* orthorhombic Hg3STe2 in Imm2: DFT (r2SCAN) conventional cell volume (12 atoms) 385.1 Å³, volume per atom 32.09 Å³
* hexagonal Co7Ni in P6_3/mmc: DFT (r2SCAN) conventional cell volume 170.9 Å³, number of atoms in the cell 16
* cubic HfSi7 in Fm-3m: rev-vdW-DF2 conventional cell volume (32 atoms) 491.9 Å³
* MoIr6Ga in P4/mmm: OFR2 conventional cell volume 113.6 Å³, number of atoms in the cell 8
* orthorhombic Ti2CN in Pmma: DFT-PBEsol conventional cell volume (8 atoms) 76.90 Å³
* monoclinic InHf5N4 in C2/m: DFT-PBEsol conventional cell volume (Z = 2) 277.8 Å³
* tetragonal NaYBi in I4/mmm: PET-OMAD-S (machine-learned potential) conventional cell volume 378.1 Å³, number of atoms in the cell 12, volume per atom 31.51 Å³
* wurtzite SiGe in P63mc: PET-OMAD-S (machine-learned potential) conventional cell volume 84.77 Å³, number of formula units Z 2
* Ruddlesden-Popper barium orthoplumbate: DFT-PBEsol conventional cell volume (Z = 2) 247.8 Å³
* cubic Ac2Ni3O9 in I23: hybrid DFT (HSE06) conventional cell volume 692.7 Å³, number of formula units Z 4
* tetragonal NiPt2 in I4/mmm: DFT (r2SCAN) conventional cell volume (Z = 2) 83.22 Å³
* monoclinic CaBi4S7 in Cm: r2SCAN+rVV10 conventional cell volume (24 atoms) 615.1 Å³
* hexagonal BaPt6B2 in P6/mmm: DFT (r2SCAN) conventional cell volume (9 atoms) 155.7 Å³
* monoclinic HfZr2Ti3N6 in C2/m: DFT (r2SCAN) conventional cell volume (Z = 2) 260.4 Å³, volume per atom 10.85 Å³
* tetragonal Ga2BiAs in P-4m2: r2SCAN+rVV10 conventional cell volume (4 atoms) 107.0 Å³
* orthorhombic Na3AlP2 in Ibam: PET-OMAD-S+D3(BJ) (machine-learned potential) conventional cell volume 490.4 Å³, number of atoms in the cell 24
* tetragonal Pb4TeSSe2 in I4/mmm: DFT-PBEsol conventional cell volume 466.0 Å³, number of atoms in the cell 16
* rhombohedral Cd3HgSb4As4 in R3m: hybrid DFT (HSE06) conventional cell volume (hexagonal axes, 36 atoms) 921.9 Å³
* orthorhombic RbCdSb in Pnma: HSE06+D3 conventional cell volume 355.6 Å³, number of atoms in the cell 12
* BaOs2Si2 in I4/mmm: DFT (r2SCAN) conventional cell volume 204.8 Å³, number of atoms in the cell 10
* Rb5AgO2Se in P4/mmm: r2SCAN-L conventional cell volume 291.1 Å³, number of atoms in the cell 9
* CsCl-type ScCu: AM05 conventional cell volume 33.31 Å³, number of formula units Z 1
* hexagonal KVF3 (potassium vanadium trifluoride) in P6_3/mmc: DFT (r2SCAN) conventional cell volume 157.6 Å³, number of formula units Z 2, volume per atom 15.76 Å³
* triclinic K2Ba4Nb2O9(O2) in P1: DFT (r2SCAN) conventional cell volume 329.5 Å³, number of formula units Z 1
* monoclinic Ni2GaAs in P2_1/c: DFT (r2SCAN) conventional cell volume (16 atoms) 214.6 Å³
* rutile-type calcium chloride: vdW-DF conventional cell volume 181.9 Å³, number of formula units Z 2
* rhombohedral RhPt in R-3m: DFT-PBEsol conventional cell volume (hexagonal axes) 85.65 Å³, number of atoms in the cell 6
* TiNb2AlB8 in P6/mmm: DFT (r2SCAN) conventional cell volume (12 atoms) 106.6 Å³, volume per atom 8.880 Å³
* 1H-CaAlSi: DFT (r2SCAN) conventional cell volume (3 atoms) 66.75 Å³
* cubic HfCo2 in Fd-3m: MACE-MPA-0 (machine-learned potential) conventional cell volume (Z = 8) 325.9 Å³
* tetragonal ZrNi2Ge3 in I4/mmm: PET-OMat-S (machine-learned potential) conventional cell volume 376.1 Å³, number of atoms in the cell 24, volume per atom 15.67 Å³
* LaYFe4 in F-43m: DFT (r2SCAN) conventional cell volume (Z = 4) 412.3 Å³, volume per atom 17.18 Å³